First-principles data

UIn$_{2}$RbBr$_{8}$ [P2/m]
functional: r²SCAN+rVV10
conventional cell volume (Z = 1): 445.0 Å³

Pd$_{6}$LaSi$_{3}$ [P2$_{1}$/m]
functional: r²SCAN
volume of the unit cell (40 atoms): 653.2 Å³
volume per atom: 16.33 Å³